Simulation summary

- Mg2CdSe3 (space group Cc): r²SCAN+rVV10 and r²SCAN strongest IR peak position 282 cm-1, integrated IR intensity (strongest peak) 355 km/mol, total infrared intensity 1434 km/mol, maximum polar LO phonon wavenumber 327 cm-1